Calculated properties

[r2SCAN+rVV10] CsKNpS3 (C2/c, no. 15): site moments (Np) = 2.86 μB
[DFT-LDA] CoV (Pm-3m, no. 221): magnetic moment = 0.81 μB per atom